| Compound | Space group | System | Theory | Result |
|---|---|---|---|---|
| ordered Rb0.5K1.5MgGe | #6 | - | DFT-r2SCAN | calculated band gap Eg 0.18 eV |
| Mg3MnN4 | Pmn21 | at 600 K | DFT-r2SCAN | lattice thermal conductivity κL in the a direction 11 W/m-K; κL along b 8.7 W/m-K; lattice thermal conductivity κl in the c direction 11 W/m-K |
| Al3CuIr3 | #160 | (10-10) in-plane biaxial strain of -2.4% | vdW-DF-C09 | near-Fermi-level density of states (DOS, window half-width ≈ 0.2 eV) 0.601 states/eV per atom |
| HfN3TiV | #44 | - | DFT-PBEsol | near-Fermi-level density of states (DOS, window half-width ≈ 0.2 eV) 0.522 states/eV per atom; Voigt–Reuss–Hill shear modulus 157.0 GPa; isotropic Young's modulus in the Voigt–Reuss–Hill (VRH) scheme 398.7 GPa; isotropic Poisson ratio (VRH) 0.270; longitudinal wave velocity of the polycrystalline aggregate 7.442 km/s; polycrystalline shear wave velocity 4.180 km/s |